DFT results

r2SCAN meta-GGA run on BaPtIn3 (space group I4mm, No. 107) finished: per-atom electron population of the occupied In(5p) states = 2.2, indium 5p band centre (filled states only, Fermi level at zero) = -2.68 eV
r2SCAN meta-GGA run on La3Ag2Au9 (space group Immm) finished: per-atom electron population of the occupied La(5d) states = 2.1, lanthanum 5d band centre (filled states only, Fermi level at zero) = -3.01 eV, per-atom electron population of the occupied La(4f) states = 0.2, lanthanum 4f band centre (filled states only, Fermi level at zero) = -2.47 eV, per-atom electron population of the occupied Ag(4d) states = 9.8, silver 4d band centre (filled states only, Fermi level at zero) = -4.79 eV
r2SCAN+rVV10 run on Rb4AgAuP2 (space group C2/m, No. 12) finished: per-atom electron population of the occupied P(3p) states = 4.5, occupied P 3p band center relative to the valence band maximum = -1.46 eV
r2SCAN meta-GGA run on Ta2Tc (space group I4/mmm) finished: per-atom electron population of the occupied Ta(5d) states = 3.9, tantalum 5d band centre (filled states only, Fermi level at zero) = -2.49 eV, per-atom electron population of the occupied Tc(4d) states = 6.2, technetium 4d band centre (filled states only, Fermi level at zero) = -2.67 eV
r2SCAN meta-GGA run on CuScGeSe3 (space group Cmcm, No. 63) finished: per-atom electron population of the occupied Se(4p) states = 4.6, occupied Se 4p band center relative to the valence band maximum = -3.23 eV
r2SCAN+U run on ordered Ba0.75Sr0.25CoO3 (space group Pmm2, No. 25) finished: per-atom electron population of the occupied Ba(5p) states = 5.9, occupied Ba 5p band center relative to the valence band maximum = -10.76 eV, per-atom electron population of the occupied Co(3d) states = 6.9, occupied Co 3d band center relative to the valence band maximum = -3.69 eV, per-atom electron population of the occupied O(2p) states = 5.0, occupied O 2p band center relative to the valence band maximum = -2.57 eV
r2SCAN meta-GGA run on ScZr2Pd9 (space group P4/mmm, No. 123) finished: per-atom electron population of the occupied Sc(3d) states = 1.7, scandium 3d band centre (filled states only, Fermi level at zero) = -2.73 eV, per-atom electron population of the occupied Zr(4d) states = 2.8, zirconium 4d band centre (filled states only, Fermi level at zero) = -3.25 eV, per-atom electron population of the occupied Pd(4d) states = 9.3, palladium 4d band centre (filled states only, Fermi level at zero) = -3.18 eV
r2SCAN meta-GGA run on ReB2-type OsB2 finished: per-atom electron population of the occupied Os(5d) states = 6.6, osmium 5d band centre (filled states only, Fermi level at zero) = -5.18 eV, per-atom electron population of the occupied B(2p) states = 2.5, boron 2p band centre (filled states only, Fermi level at zero) = -6.62 eV
r2SCAN meta-GGA run on LaRhIrSi2 (space group I-4m2, No. 119) finished: per-atom electron population of the occupied Ir(5d) states = 8.0, iridium 5d band centre (filled states only, Fermi level at zero) = -3.73 eV, per-atom electron population of the occupied Si(3p) states = 2.7, silicon 3p band centre (filled states only, Fermi level at zero) = -4.06 eV
r2SCAN meta-GGA run on AcRu2B2 (space group Fddd, No. 70) finished: per-atom electron population of the occupied Ac(6d) states = 1.9, actinium 6d band centre (filled states only, Fermi level at zero) = -3.11 eV, per-atom electron population of the occupied Ac(5f) states = 0.5, actinium 5f band centre (filled states only, Fermi level at zero) = -2.86 eV, per-atom electron population of the occupied Ru(4d) states = 7.2, ruthenium 4d band centre (filled states only, Fermi level at zero) = -2.43 eV
r2SCAN+U run on CuZnRhO4 (space group Imma, No. 74) finished: per-atom electron population of the occupied O(2p) states = 5.0, oxygen 2p band centre (filled states only, Fermi level at zero) = -4.15 eV
r2SCAN meta-GGA run on YRh5InAs2 (space group P4/mmm, No. 123) finished: per-atom electron population of the occupied In(5p) states = 2.1, indium 5p band centre (filled states only, Fermi level at zero) = -3.42 eV, per-atom electron population of the occupied As(4s) states = 1.5, arsenic 4s band centre (filled states only, Fermi level at zero) = -12.62 eV, per-atom electron population of the occupied As(4p) states = 3.4, arsenic 4p band centre (filled states only, Fermi level at zero) = -5.05 eV
r2SCAN meta-GGA run on La2Rh3Ir2B4 (space group Fmmm, No. 69) finished: per-atom electron population of the occupied La(5d) states = 2.0, lanthanum 5d band centre (filled states only, Fermi level at zero) = -3.35 eV, per-atom electron population of the occupied La(4f) states = 0.2, lanthanum 4f band centre (filled states only, Fermi level at zero) = -2.50 eV, per-atom electron population of the occupied Rh(4d) states = 8.1, rhodium 4d band centre (filled states only, Fermi level at zero) = -3.38 eV
r2SCAN meta-GGA run on Au6Zn8Ga (space group R-3, No. 148) finished: per-atom electron population of the occupied Au(5d) states = 9.7, gold 5d band centre (filled states only, Fermi level at zero) = -5.20 eV, per-atom electron population of the occupied Zn(3d) states = 10, zinc 3d band centre (filled states only, Fermi level at zero) = -7.47 eV, per-atom electron population of the occupied Ga(4s) states = 1.5, gallium 4s band centre (filled states only, Fermi level at zero) = -6.63 eV
r2SCAN meta-GGA run on Rh3Si4 (space group Pnma, No. 62) finished: per-atom electron population of the occupied Rh(4d) states = 8.4, rhodium 4d band centre (filled states only, Fermi level at zero) = -3.85 eV, per-atom electron population of the occupied Si(3p) states = 2.6, silicon 3p band centre (filled states only, Fermi level at zero) = -4.80 eV
r2SCAN meta-GGA run on Mo2CoRh5 (space group Amm2) finished: per-atom electron population of the occupied Mo(4d) states = 5.1, molybdenum 4d band centre (filled states only, Fermi level at zero) = -3.32 eV, per-atom electron population of the occupied Co(3d) states = 7.6, cobalt 3d band centre (filled states only, Fermi level at zero) = -2.70 eV, per-atom electron population of the occupied Rh(4d) states = 8.2, rhodium 4d band centre (filled states only, Fermi level at zero) = -3.40 eV
r2SCAN+rVV10 run on RbAg3Te2 (space group C2/m) finished: per-atom electron population of the occupied Rb(4p) states = 6.0, occupied Rb 4p band center relative to the valence band maximum = -11.74 eV, per-atom electron population of the occupied Ag(4d) states = 9.9, occupied Ag 4d band center relative to the valence band maximum = -4.39 eV, per-atom electron population of the occupied Te(5s) states = 1.8, occupied Te 5s band center relative to the valence band maximum = -11.29 eV
r2SCAN meta-GGA run on CaLaPd5Si2 (space group P4/mmm, No. 123) finished: per-atom electron population of the occupied La(5d) states = 2.2, lanthanum 5d band centre (filled states only, Fermi level at zero) = -3.16 eV, per-atom electron population of the occupied La(4f) states = 0.2, lanthanum 4f band centre (filled states only, Fermi level at zero) = -2.92 eV, per-atom electron population of the occupied Pd(4d) states = 9.3, palladium 4d band centre (filled states only, Fermi level at zero) = -3.48 eV
r2SCAN+rVV10 run on ordered LaSb0.5P0.5 (space group R-3m, No. 166) finished: per-atom electron population of the occupied La(5d) states = 1.9, per-atom electron population of the occupied La(4f) states = 0.2, lanthanum 4f band centre (filled states only, Fermi level at zero) = -1.24 eV, per-atom electron population of the occupied Sb(5s) states = 1.5, antimony 5s band centre (filled states only, Fermi level at zero) = -8.27 eV, per-atom electron population of the occupied Sb(5p) states = 3.8
r2SCAN meta-GGA run on ZrS2 (space group P21/m, No. 11) finished: per-atom electron population of the occupied Zr(4d) states = 2.6, per-atom electron population of the occupied S(3p) states = 4.6, occupied S 3p band center relative to the valence band maximum = -2.52 eV
r2SCAN meta-GGA run on ZrPd8Al2 (space group C2/m, No. 12) finished: per-atom electron population of the occupied Zr(4d) states = 2.7, zirconium 4d band centre (filled states only, Fermi level at zero) = -3.01 eV, per-atom electron population of the occupied Pd(4d) states = 9.3, palladium 4d band centre (filled states only, Fermi level at zero) = -3.09 eV, per-atom electron population of the occupied Al(3p) states = 2.1, aluminum 3p band centre (filled states only, Fermi level at zero) = -3.87 eV
r2SCAN meta-GGA run on CaBi3Ru4O14 (space group C2, No. 5) finished: per-atom electron population of the occupied Bi(6s) states = 1.8, bismuth 6s band centre (filled states only, Fermi level at zero) = -9.38 eV, per-atom electron population of the occupied Bi(6p) states = 1.3, bismuth 6p band centre (filled states only, Fermi level at zero) = -5.04 eV, per-atom electron population of the occupied Ru(4d) states = 5.8, ruthenium 4d band centre (filled states only, Fermi level at zero) = -3.70 eV
r2SCAN meta-GGA run on RuGe2 (space group C2/m, No. 12) finished: per-atom electron population of the occupied Ru(4d) states = 7.4, occupied Ru 4d band center relative to the valence band maximum = -2.70 eV, per-atom electron population of the occupied Ge(4s) states = 1.4, occupied Ge 4s band center relative to the valence band maximum = -8.71 eV, per-atom electron population of the occupied Ge(4p) states = 2.5, occupied Ge 4p band center relative to the valence band maximum = -4.01 eV
r2SCAN+U run on CaMo2O4 (space group Pmmn, No. 59) finished: per-atom electron population of the occupied Mo(4d) states = 4.1, occupied Mo 4d band center relative to the valence band maximum = -3.06 eV, per-atom electron population of the occupied O(2p) states = 5.1, occupied O 2p band center relative to the valence band maximum = -4.04 eV